C₆H₁₂Cl₆N₈O₂P₆ [P-1] was studied in r2SCAN+rVV10, where its 2p orbital population per C atom (occupied states) equals 3.0, its occupied C 2p band centre relative to the VBM equals -4.56 eV, its 1s orbital population per H atom (occupied states) equals 0.7, its occupied H 1s band centre relative to the VBM equals -4.79 eV, its 3p orbital population per P atom (occupied states) equals 1.5 and its occupied P 3p band centre relative to the VBM equals -6.21 eV.
VRh2Cu [Pmmn] was studied in DFT-r2SCAN, where its lightness (L*) equals 85, its redness (a*) equals -1, its color parameter b* equals -3 and its C* equals 3.
Within perturbation theory (r2SCAN), Bi2Nb3Te5 [I-43m] (temperature: 600, bands: hse06, carriers: holes, doping: 19) is found to have an ion-clamped dielectric constant passed to AMSET of 24.6.
RbScSe₂ [P6₃/mmc] was studied in r2SCAN+rVV10, where its VB1–VB2 splitting equals 0.00 eV.
Within DFT-r2SCAN, Ce3AgSiS7 [P63] (at 600 K) is found to have a median mean free path of heat-carrying phonons of 13 nm, a κ-weighted median phonon speed of 2.3 km s⁻¹ and a median phonon lifetime (heat-carrying modes) of 6.2 ps.
Within r2SCAN+rVV10, BiCa₂Sb₂ [P4/mbm] is found to have a closest Ca–Sb contact distance of 3.16 Å and a closest Bi–Sb contact distance of 3.19 Å.
Au₂Zn₃Zr [P6/mmm] was studied in DFT-r2SCAN, where its ε_2 at 0.5 eV excluding the intraband (Drude) term equals 37, its ε_2 at 0.75 eV excluding the intraband (Drude) term equals 49, its ε_2 at 1 eV excluding the intraband (Drude) term equals 43, its ε_2 at 1.25 eV excluding the intraband (Drude) term equals 28, its ε_2 at 1.5 eV excluding the intraband (Drude) term equals 24 and its ε_2 at 2 eV excluding the intraband (Drude) term equals 16.
Within r2SCAN+rVV10, cubic boron nitride (110) covered by vanadium diboride (10-12) is found to have a minimum distance across the interface d_min of 1.66 Å and an interfacial dipole of -1.33 eV.
The hydrogen interstitial in ordered Mg₀.₄Cd₀.₂Zn₀.₄Te [I-4m2] (growth conditions giving the lowest defect formation energy) was studied in r2SCAN+rVV10 with HSE06 band edges, where its energy of formation for net charge +1 with the electron chemical potential at the VBM equals 0.96 eV and its energy of formation for net charge -1 with the electron chemical potential at the VBM equals 3.05 eV.
Within r2SCAN+rVV10, HfSb₆Y₅ [C2/m] is found to have a cell volume per atom of 28.4 Å³/atom.
Si₂₂.₄La₁₃.₁O₆₄.₅ glass was studied in DFT-r2SCAN (remark: a learned potential made the glass), where its computed gap with tail states equals 4.568 eV.
Within PET-OMat-S (machine-learned potential), the (100) facet of Ag₅Se₄Sr [Immm] (8.4 Å thin film) is found to have a surface energy per unit area of 0.33 J m-2.